## OsLu<sub>2</sub>LiO<sub>6</sub> (space group P2<sub>1</sub>/c, No. 14)
DFT-r2SCAN results
mean Bader basin volume (Li): 2.9 Å³
mean Bader basin volume (Lu): 11.6 Å³
mean Bader basin volume (Os): 10.4 Å³
mean Bader basin volume (O): 12.3 Å³